Crystal & Space group & Method & Modulus of rigidity (G) [GPa] & Modulus of elasticity [GPa] \\
\hline
monoclinic Cs4Hg3Se12Si2Zn3 & C2/c & r2SCAN meta-GGA & 12 & 31 \\